{"formula": "rutile GeO2", "sg": "P42/mnm", "xc": "AM05", "unit-cell volume (6 atoms) [Å³]": 58.13, "volume per atom [Å³]": 9.688}
{"formula": "Pb6STe5", "sg": "P-3m1", "xc": "PBEsol", "unit-cell volume (Z = 1) [Å³]": 384.2}
{"formula": "Bi₂Sb₂SeTe₅", "sg": "R3m", "xc": "SevenNet-0+D3(BJ) (machine-learned potential)", "unit-cell volume (hexagonal axes) [Å³]": 945.9, "number of formula units Z": 3, "volume per atom [Å³]": 31.53}
{"formula": "alpha-CTa₂", "sg": "P3̄m1", "xc": "vdW-DF3-opt2", "unit-cell volume [Å³]": 41.25, "number of atoms in the cell": 3}
{"formula": "CoNi₃Si₈ (cobalt nickel silicide)", "sg": "Cmmm", "xc": "GFN1-xTB (tight binding)", "unit-cell volume (Z = 2) [Å³]": 348.8, "volume per atom [Å³]": 14.53}
{"formula": "HgCd₃Zn₃Se₇ (mercury cadmium zinc selenide)", "sg": "R3m", "xc": "PBEsol", "unit-cell volume (hexagonal axes) [Å³]": 1076, "number of formula units Z": 3}
{"formula": "YRu₂P₂ (yttrium ruthenium phosphide)", "sg": "I4/mmm", "xc": "HSE06", "unit-cell volume (Z = 2) [Å³]": 153.4}
{"formula": "NaAgF3", "sg": "C2/c", "xc": "r²SCAN", "unit-cell volume (Z = 4) [Å³]": 279.6}
{"formula": "GeMgO₃ ilmenite", "xc": "rigid-ion Morse (force field)", "unit-cell volume (hexagonal axes, Z = 6) [Å³]": 297.8, "volume per atom [Å³]": 9.925}
{"formula": "MoNbS₄ (molybdenum niobium sulfide)", "sg": "Pmmn", "xc": "rVV10", "unit-cell volume (Z = 2) [Å³]": 231.6, "volume per atom [Å³]": 19.30}
{"formula": "ZrSe3", "sg": "P21/m", "xc": "HSE06+D3(BJ)", "unit-cell volume (8 atoms) [Å³]": 179.6}
{"formula": "Pd3Mg", "sg": "R-3m", "xc": "r²SCAN", "unit-cell volume (hexagonal axes, Z = 3) [Å³]": 182.3}
{"formula": "covellite CuS", "xc": "r2SCAN+rVV10", "unit-cell volume (Z = 6) [Å³]": 198.6}
{"formula": "Ti₃ZnAl₂ intermetallic", "sg": "P4/mmm", "xc": "HSE06", "unit-cell volume (Z = 1) [Å³]": 94.85}
{"formula": "ordered Ba₀.₅Sr₁.₅CuO₂Se", "sg": "I4mm", "xc": "PBEsol", "unit-cell volume [Å³]": 428.6, "number of atoms in the cell": 24, "volume per atom [Å³]": 17.86}
{"formula": "Ta₃Ni₂ intermetallic", "sg": "I4/mmm", "xc": "PET-OMat-S (machine-learned potential)", "unit-cell volume (10 atoms) [Å³]": 152.9}
{"formula": "rock-salt NV", "sg": "Fm3̄m", "xc": "PBEsol", "unit-cell volume (8 atoms) [Å³]": 68.03}
{"formula": "Hf₂ZrTiN₄ (hafnium zirconium titanium nitride)", "sg": "Pmmm", "xc": "MS1", "unit-cell volume [Å³]": 89.42, "number of formula units Z": 1}
{"formula": "TaCu₃ intermetallic", "sg": "P6₃/mmc", "xc": "PBEsol", "unit-cell volume [Å³]": 104.0, "number of formula units Z": 2, "volume per atom [Å³]": 13.01}
{"formula": "BaFeO₃ (barium iron oxide)", "sg": "P6₃/mmc", "xc": "PBEsol", "unit-cell volume [Å³]": 130.9, "number of atoms in the cell": 10, "volume per atom [Å³]": 13.09}
{"formula": "FeAs₄ (iron arsenide)", "sg": "C2/c", "xc": "SevenNet-0 (machine-learned potential)", "unit-cell volume (Z = 8) [Å³]": 733.0}
{"formula": "Heusler ScCu2In", "sg": "Fm-3m", "xc": "MS-PBEl", "unit-cell volume [Å³]": 259.3, "number of atoms in the cell": 16}
{"formula": "MgCd3O4", "sg": "Pmmm", "xc": "HSE06", "unit-cell volume [Å³]": 98.59, "number of formula units Z": 1}
{"formula": "Fr₃NiFe₂O₆ (francium nickel iron oxide)", "sg": "P3̄", "xc": "r2SCAN+U", "unit-cell volume [Å³]": 460.8, "number of formula units Z": 2}
{"formula": "2H-MoSe₂", "xc": "vdW-DF2", "unit-cell volume (6 atoms) [Å³]": 140.8, "volume per atom [Å³]": 23.46}
{"formula": "HoCoFeCl₇ (holmium cobalt iron chloride)", "sg": "P1̄", "xc": "r2SCAN+U+rVV10", "unit-cell volume (Z = 8) [Å³]": 2016}
{"formula": "MgAs (magnesium arsenide)", "sg": "Fm3̄m", "xc": "r²SCAN", "unit-cell volume [Å³]": 165.2, "number of formula units Z": 4}
{"formula": "Cd₂BeO₃ (cadmium beryllium oxide)", "sg": "P6₃mc", "xc": "r²SCAN", "unit-cell volume [Å³]": 431.3, "number of formula units Z": 6, "volume per atom [Å³]": 11.98}
{"formula": "CaTiB₄ (calcium titanium boride)", "sg": "P6/mmm", "xc": "r2SCAN+rVV10", "unit-cell volume (Z = 1) [Å³]": 60.79, "volume per atom [Å³]": 10.13}
{"formula": "CN₃Nb₂Ti₂", "sg": "Imm2", "xc": "PBEsol", "unit-cell volume [Å³]": 161.1, "number of formula units Z": 2, "volume per atom [Å³]": 10.07}
{"formula": "Sr₂LuTaO₆ (strontium lutetium tantalum oxide)", "sg": "P2₁/m", "xc": "r²SCAN", "unit-cell volume [Å³]": 276.0, "number of atoms in the cell": 20, "volume per atom [Å³]": 13.80}
{"formula": "La3GaN", "sg": "R-3c", "xc": "PBEsol", "unit-cell volume (hexagonal axes, 30 atoms) [Å³]": 747.0}